Formula & Space group & Case & Functional & Remark & Result & observed \\
\hline
Ca2Al3SnGe4 & Cm & - & PET-MAD-S 1.6 (machine-learned potential) & - & G_Hill 26.97 GPa; aggregate Young's modulus Y (VRH) 69.35 GPa; maximum zone-centre vibrational frequency of the computational cell 316.5 1/cm; Poisson's ratio (Voigt–Reuss–Hill average) 0.286; v_L (polycrystal) 4.647 km/s; polycrystalline shear wave velocity 2.545 km/s & - \\
ScZrF6 & Fm-3m & - & SevenNet-0 (machine-learned potential) & - & G_Hill 22.47 GPa; aggregate Young's modulus Y (VRH) 61.03 GPa; c11 192.5 GPa; c12 11.08 GPa; c44 3.90 GPa; Poisson's ratio (Voigt–Reuss–Hill average) 0.358 & - \\
Sc2ZrGa & Pmmm & - & PET-OMat-S (machine-learned potential) & - & G_Hill 29.02 GPa; aggregate Young's modulus Y (VRH) 76.04 GPa; Poisson's ratio (Voigt–Reuss–Hill average) 0.310; v_L (polycrystal) 4.630 km/s; polycrystalline shear wave velocity 2.429 km/s; θ_D from elastic constants 292.4 K & - \\
Cu2MnTiS2Se2 & Fmm2 & - & PET-OMat-S+D3(BJ) (machine-learned potential) & not the ground state & G_Hill 14.44 GPa; aggregate Young's modulus Y (VRH) 40.74 GPa; Poisson's ratio (Voigt–Reuss–Hill average) 0.411; v_L (polycrystal) 4.526 km/s; polycrystalline shear wave velocity 1.760 km/s; θ_D from elastic constants 218.4 K & - \\
CoCu6 & R-3 & - & EAM (force field) & - & G_Hill 52.12 GPa; aggregate Young's modulus Y (VRH) 138.3 GPa; c11 224.5 GPa; c12 97.69 GPa; c13 78.79 GPa; c33 241.5 GPa & - \\
ordered Ta0.5Nb0.5W5 & P-1 & - & SevenNet-0 (machine-learned potential) & - & G_Hill 32.82 GPa; aggregate Young's modulus Y (VRH) 94.78 GPa; maximum zone-centre vibrational frequency of the computational cell 189.8 1/cm; mixing energy relative to TaW5 and NbW5 in the C2/m structure -0.642 meV per atom; Poisson's ratio (Voigt–Reuss–Hill average) 0.444; v_L (polycrystal) 4.284 km/s & - \\
BiPTe3 & R3m & - & PET-OMAD-S+D3(BJ) (machine-learned potential) & - & G_Hill 22.89 GPa; aggregate Young's modulus Y (VRH) 60.61 GPa; c11 85.62 GPa; c12 30.80 GPa; c13 52.31 GPa; c33 76.37 GPa & - \\
Rb5AgSOTe & P4mm & - & SevenNet-l3i5 (machine-learned potential) & - & G_Hill 2.76 GPa; aggregate Young's modulus Y (VRH) 7.79 GPa; c11 23.44 GPa; c12 6.47 GPa; c13 11.48 GPa; c33 28.00 GPa & - \\
Ti6TlInN2 & P4/mmm & 1 + 1 superlattice & PET-OMat-S (machine-learned potential) & - & G_Hill 39.01 GPa; aggregate Young's modulus Y (VRH) 107.0 GPa; Poisson's ratio (Voigt–Reuss–Hill average) 0.372; v_L (polycrystal) 5.210 km/s; polycrystalline shear wave velocity 2.350 km/s; θ_D from elastic constants 320.6 K & - \\
MgAgCl3 & P21/m & - & PET-OMAD-S (machine-learned potential) & - & G_Hill 8.66 GPa; aggregate Young's modulus Y (VRH) 21.46 GPa; ΔE relative to R-3 4.40 meV per atom; Poisson's ratio (Voigt–Reuss–Hill average) 0.239; v_L (polycrystal) 2.725 km/s; polycrystalline shear wave velocity 1.595 km/s & - \\
Y2O3 & R-3c & - & MACE-MPA-0 (machine-learned potential) & - & G_Hill 59.66 GPa; aggregate Young's modulus Y (VRH) 155.9 GPa; c11 239.5 GPa; c12 123.9 GPa; c13 84.47 GPa; c33 172.4 GPa & Y2O3 (Ia-3): shear modulus = 67 GPa, Young's modulus = 174 GPa (ceramic) \\
Ti3Mo2Pt & P4/mmm & - & PET-OMat-S (machine-learned potential) & - & G_Hill 30.24 GPa; aggregate Young's modulus Y (VRH) 85.78 GPa; c11 223.3 GPa; c12 164.5 GPa; c13 135.3 GPa; c33 260.4 GPa & - \\
Hf5Ru3 & P4/mmm & - & MACE-MPA-0 (machine-learned potential) & - & G_Hill 70.65 GPa; aggregate Young's modulus Y (VRH) 186.2 GPa; c11 302.2 GPa; c12 102.6 GPa; c13 109.4 GPa; c33 288.2 GPa & - \\
Sc2CF2 MXene & - & - & PET-MAD-S 1.6+D3(BJ) (machine-learned potential) & - & G_Hill 58.28 GPa; aggregate Young's modulus Y (VRH) 138.2 GPa; Poisson's ratio (Voigt–Reuss–Hill average) 0.186; v_L (polycrystal) 6.338 km/s; polycrystalline shear wave velocity 3.937 km/s; θ_D from elastic constants 558.9 K & - \\
Ba2EuSb2 & P-3m1 & - & PET-OMat-S (machine-learned potential) & - & G_Hill 11.26 GPa; aggregate Young's modulus Y (VRH) 29.57 GPa; c11 41.83 GPa; c12 23.02 GPa; c13 17.10 GPa; c33 40.26 GPa & - \\
Ti10PdPt & C2/m & - & EAM (force field) & - & G_Hill 30.92 GPa; aggregate Young's modulus Y (VRH) 85.91 GPa; Poisson's ratio (Voigt–Reuss–Hill average) 0.389; v_L (polycrystal) 5.248 km/s; polycrystalline shear wave velocity 2.234 km/s; θ_D from elastic constants 290.0 K & - \\
Pd3CoPtNi7 & Pmm2 & - & PET-OMat-S (machine-learned potential) & - & G_Hill 80.88 GPa; aggregate Young's modulus Y (VRH) 211.8 GPa; Poisson's ratio (Voigt–Reuss–Hill average) 0.309; v_L (polycrystal) 5.173 km/s; polycrystalline shear wave velocity 2.719 km/s; θ_D from elastic constants 390.6 K & - \\
Lu3GeS2 & P-3m1 & - & PET-OMAD-S (machine-learned potential) & - & G_Hill 22.43 GPa; aggregate Young's modulus Y (VRH) 60.50 GPa; c11 95.68 GPa; c12 40.03 GPa; c13 62.69 GPa; c33 80.10 GPa & - \\
RbTlZn2P2 & P-3m1 & - & PBEsol & - & G_Hill 27.41 GPa; aggregate Young's modulus Y (VRH) 68.16 GPa; c11 114.8 GPa; c12 39.48 GPa; c13 17.23 GPa & - \\
Mg2ZrTaN4 & Imma & Imma order with 62% unlike pairs & PET-OMat-S (machine-learned potential) & - & G_Hill 151.7 GPa; aggregate Young's modulus Y (VRH) 370.0 GPa; maximum zone-centre vibrational frequency of the computational cell 646.2 1/cm; total energy with respect to the P2/m-ordered phase 25.71 meV per atom; Poisson's ratio (Voigt–Reuss–Hill average) 0.219; v_L (polycrystal) 7.655 km/s & - \\
Al6PSb5 & P3m1 & - & PBEsol & - & G_Hill 29.62 GPa; aggregate Young's modulus Y (VRH) 75.74 GPa; c11 99.63 GPa; c12 38.81 GPa; c13 29.35 GPa; c33 118.8 GPa & - \\
LaIr2GaSi & I4mm & - & PET-OMat-S (machine-learned potential) & - & G_Hill 77.62 GPa; aggregate Young's modulus Y (VRH) 194.2 GPa; c11 239.0 GPa; c12 106.9 GPa; c13 75.01 GPa; c33 192.9 GPa & - \\
WNi3 & Pm-3n & - & EAM (force field) & - & G_Hill 28.24 GPa; aggregate Young's modulus Y (VRH) 80.65 GPa; c11 348.6 GPa; c12 106.2 GPa; c44 3.58 GPa; Poisson's ratio (Voigt–Reuss–Hill average) 0.428 & - \\
A15 Ta3Au & - & - & EAM (force field) & - & G_Hill 49.98 GPa; aggregate Young's modulus Y (VRH) 137.1 GPa; c11 289.9 GPa; c12 121.8 GPa; c44 34.82 GPa; Poisson's ratio (Voigt–Reuss–Hill average) 0.371 & - \\
ordered Ba0.5Sr0.5Te & P4/mmm & - & vdW-DF-C09 & - & G_Hill 23.24 GPa; aggregate Young's modulus Y (VRH) 58.33 GPa; c11 65.62 GPa; c12 40.98 GPa; c13 11.52 GPa & - \\
AlB2-type MnB2 & P6/mmm & - & CHGNet 0.3.0 (machine-learned potential) & not the ground state & G_Hill 28.16 GPa; aggregate Young's modulus Y (VRH) 82.09 GPa; c11 456.3 GPa; c12 324.5 GPa; c13 273.9 GPa; c33 336.3 GPa & - \\
ordered TiTa1.5Nb1.5 & Immm & - & SevenNet-0 (machine-learned potential) & - & G_Hill 7.30 GPa; aggregate Young's modulus Y (VRH) 21.57 GPa; Poisson's ratio (Voigt–Reuss–Hill average) 0.478; v_L (polycrystal) 4.002 km/s; polycrystalline shear wave velocity 0.829 km/s; θ_D from elastic constants 107.8 K & - \\
V2Ir5Mn & Amm2 & - & PET-OMat-S (machine-learned potential) & - & G_Hill 152.9 GPa; aggregate Young's modulus Y (VRH) 380.9 GPa; Poisson's ratio (Voigt–Reuss–Hill average) 0.245; v_L (polycrystal) 5.168 km/s; polycrystalline shear wave velocity 3.001 km/s; θ_D from elastic constants 414.7 K & - \\
FrKAlAgCl6 & F-43m & - & PBEsol & - & G_Hill 11.61 GPa; aggregate Young's modulus Y (VRH) 31.29 GPa; c11 49.77 GPa; c12 26.31 GPa; c44 11.53 GPa & - \\
MgTiS3 & C2/c & - & MACE-MPA-0 (machine-learned potential) & - & G_Hill 17.43 GPa; aggregate Young's modulus Y (VRH) 46.41 GPa; Poisson's ratio (Voigt–Reuss–Hill average) 0.332; v_L (polycrystal) 5.214 km/s; polycrystalline shear wave velocity 2.618 km/s; θ_D from elastic constants 312.0 K & - \\
InGa2TeSe2 & P3m1 & - & rVV10 & - & G_Hill 15.50 GPa; aggregate Young's modulus Y (VRH) 39.40 GPa; c11 68.92 GPa; c12 20.33 GPa; c13 14.15 GPa; c33 36.98 GPa & - \\
TiWCo4Ag2 & P-4m2 & - & MACE-MPA-0 (machine-learned potential) & - & G_Hill 60.57 GPa; aggregate Young's modulus Y (VRH) 162.3 GPa; c11 223.2 GPa; c12 177.9 GPa; c13 127.5 GPa; c33 218.1 GPa & - \\